PBEsol gives Li9P2N [R-3m] a unit cell volume (hexagonal axes, Z = 3) of 585.8 Å³ and a volume per atom of 16.27 Å³.
PBEsol+D3(BJ) gives KAuCl2 [R-3m, no. 166] (remark: doubtful: it relaxed to a cell whose proportions differ from the given one's by over 8%) a unit cell volume (hexagonal axes) of 405.6 Å³ and a number of formula units Z of 3.
r²SCAN+U gives ScPuO5 [C2/c, no. 15] a unit cell volume of 389.8 Å³, a number of atoms in the cell of 28 and a volume per atom of 13.92 Å³.
r2SCAN gives Li2SiSe3 [Cmc2_1, no. 36] a unit cell volume of 553.4 Å³ and a number of formula units Z of 4.
PBEsol predicts that MnFeCo3Ni3 [P-4m2, no. 115] has a unit cell volume of 84.80 Å³ and a number of atoms in the cell of 8.
rev-vdW-DF2 gives trinickel silicide [Pm-3m, no. 221] a unit cell volume of 42.56 Å³ and a number of formula units Z of 1.
r²SCAN+D3(BJ)-ATM predicts that Ba2C2Te [C2/m, no. 12] has a unit cell volume (10 atoms) of 310.0 Å³.
PET-OMAD-S (machine-learned potential) gives Ti2BAs [Cmcm] a unit cell volume of 212.8 Å³, a number of atoms in the cell of 16 and a volume per atom of 13.30 Å³.
r²SCAN+D3(BJ)-ATM predicts that Ti5VGa6 [Immm] has a unit cell volume of 358.8 Å³ and a number of formula units Z of 2.
r2SCAN predicts that MnCo2Rh3 [P4/mmm, no. 123] has a unit cell volume of 157.1 Å³ and a number of atoms in the cell of 12.
r²SCAN+D3(BJ) gives Hf2Pt2S3Se5 [Cm] a unit cell volume (24 atoms) of 530.0 Å³ and a volume per atom of 22.08 Å³.
PET-OMAD-S (machine-learned potential) predicts that ordered Sc2Se1.5Te1.5 [C2, no. 5] has a unit cell volume of 505.2 Å³ and a number of atoms in the cell of 20.
PBE gives GaBiO4 [P3_121, no. 152] a unit cell volume of 304.9 Å³ and a number of atoms in the cell of 18.
PET-OMat-S (machine-learned potential) gives Co3AlSnS2 [R-3m] a unit cell volume (hexagonal axes, Z = 3) of 308.1 Å³.
r²SCAN+D3(BJ)-ATM gives Hf2VTe6 [C2/m, no. 12] a unit cell volume of 543.5 Å³, a number of atoms in the cell of 18 and a volume per atom of 30.20 Å³.
PBEsol gives sodium hydrogen selenide [P2_1/m, no. 11] a unit cell volume (Z = 2) of 113.0 Å³.
r²SCAN+D4 predicts that LaBi3O4Te2 [Cmcm, no. 63] has a unit cell volume of 824.4 Å³ and a number of formula units Z of 4.
r2SCAN gives SrRuN3 [Cmcm, no. 63] a unit cell volume (Z = 4) of 294.9 Å³.
PBEsol predicts that InAl2GaP2Bi2 [Amm2, no. 38] has a unit cell volume of 429.8 Å³ and a number of atoms in the cell of 16.
r²SCAN+rVV10 gives B2 PdAl [Pm-3m, no. 221] a unit cell volume of 28.20 Å³, a number of formula units Z of 1 and a volume per atom of 14.10 Å³.
PBEsol predicts that Ni3Cu6Sn2Bi [P3m1] has a unit cell volume (12 atoms) of 166.6 Å³ and a volume per atom of 13.88 Å³.
TM gives TaMoRu3Co3 [P4mm, no. 99] a unit cell volume (8 atoms) of 103.3 Å³ and a volume per atom of 12.92 Å³.
PBE gives Ge3SSeTe [Cm, no. 8] a unit cell volume of 297.3 Å³ and a number of atoms in the cell of 12.
PBEsol predicts that ZrPbGeSiO8 [I-4, no. 82] has a unit cell volume (24 atoms) of 253.3 Å³.
r2SCAN gives CePdHg [P-62m] a unit cell volume of 208.4 Å³, a number of atoms in the cell of 9 and a volume per atom of 23.16 Å³.
TM gives LaNiAs [P6_3/mmc, no. 194] a unit cell volume of 120.0 Å³, a number of formula units Z of 2 and a volume per atom of 19.99 Å³.
PBEsol predicts that Ti3P [Cmcm, no. 63] has a unit cell volume (Z = 4) of 240.3 Å³.
r2SCAN predicts that W2IrPt [P4/mmm, no. 123] has a unit cell volume of 60.31 Å³, a number of formula units Z of 1 and a volume per atom of 15.08 Å³.
HSE06+D3 predicts that C18H10Cl2Sb2 [P2_1/c, no. 14] has a unit cell volume (Z = 2) of 883.5 Å³ and a volume per atom of 13.81 Å³.
PBEsol gives Al3AsSb2 [P-3m1, no. 164] a unit cell volume of 128.3 Å³ and a number of atoms in the cell of 6.
r²SCAN+U gives Ga2Ti2O7 [P-1, no. 2] a unit cell volume of 126.7 Å³ and a number of atoms in the cell of 11.
HISS predicts that Al6SbAsTe4 [C2/m, no. 12] has a unit cell volume (Z = 2) of 552.0 Å³.